## a-Ba2Nd2O5 on a 4H-SiC substrate
r2SCAN with hybrid band edges results
remark: a learned potential made the glass; 4f levels left out
valence band offset (4H-SiC relative to Ba2Nd2O5): 1.154 eV